When Ba₄Tc₃O₁₀ [I4/mmm] is calculated with r²SCAN, the average Bader charge of Ba is 1.57 e, the average Bader charge of Tc is 2.07 e and the average Bader charge of O is -1.25 e. We ran r²SCAN on ThTcAl [Pnma] and found that its Tc quadrupolar coupling magnitude is 23.2 MHz, its max. NQR freq. (Tc) is 3.83 MHz, its EFG tensor eigenvalue V_zz for Al is 2.20 ×10²¹ V/m², its electric field gradient asymmetry η at the aluminum nucleus is 0.41, its Al quadrupolar coupling magnitude is 7.82 MHz and its max. NQR freq. (Al) is 2.27 MHz. We ran r²SCAN on Gd substituting for Ti (Gd_{Ti}) in geikielite (MgTiO₃) (1/8 substitution) and found that its cell spin magnetic moment is 6 μB and its highest spin magnetic moment among all atomic sites is 6.681 μB. We ran r²SCAN on LiInNb₃Cl₉ [P1̄] and found that its CBM effective mass is 13.00 m_e. We ran Meep, on r2SCAN with the gap of HSE06 on Hg₅O₄Br₂ [Ibam] and found that its ER of the wire-grid polarizer (WGP) at 248 nm is 17.1 dB and its TM transmittance of the wire-grid polarizer at 248 nm is 57 %. We ran r2SCAN+rVV10 on the (001) surface of AgCu2TaSe4 [P-42m] (ending in half a plane of Ag over 2 Se) and found that its surface LUMO depth below the bulk conduction band minimum is 0.28 eV and its average surface stress (f_xx + f_yy)/2 (positive in tension) is 0.0 N/m. When MgHg3Se3Te [Amm2] is calculated with GGA-PBEsol, the compression modulus is 47 GPa. We ran HSE on LiPaO₃ [Cmcm] and found that its calculated lowest direct bandgap is 4.49 eV.